DFT results

[r2SCAN+rVV10] NF3·HF [Cm, no. 8]: calculated density = 2.11 g cm⁻³, signed distance to the hull of all other phases (positive above) = 55 meV atom⁻¹, E_coh = 2.67 eV/atom
[r2SCAN meta-GGA] LaCu2Sb2 [P4/nmm, no. 129]: calculated density = 7.71 g cm⁻³, signed distance to the hull of all other phases (positive above) = 91 meV atom⁻¹, E_coh = 3.94 eV/atom, density of states at the Fermi level = 0.27 per eV per atom
[r2SCAN meta-GGA] Ni2P [Fm-3m]: calculated density = 6.997 g cm⁻³, mean NN distance = 2.253 angstrom, cell length a = 5.203 angstrom, mean bond length between the Ni site and its 4 nearest neighbours = 2.253 angstrom; vs lab value: Ni2P (hexagonal, P-62m): density 7.33 g/cm³
[r2SCAN meta-GGA] Ti3WCu3 [R3m, no. 160]: calculated density = 8.324 g cm⁻³, mean NN distance = 2.639 angstrom, cell length a = 2.790 angstrom, cell parameter along the c axis = 45.99 angstrom, mean bond length between the W site and its 12 nearest neighbours = 2.857 angstrom